{"formula": "cobalt monosilicide", "sg": "C2/m, No. 12", "xc": "DFT (r2SCAN)", "average nearest-neighbor distance around Si (CN = 6) [Å]": 2.334}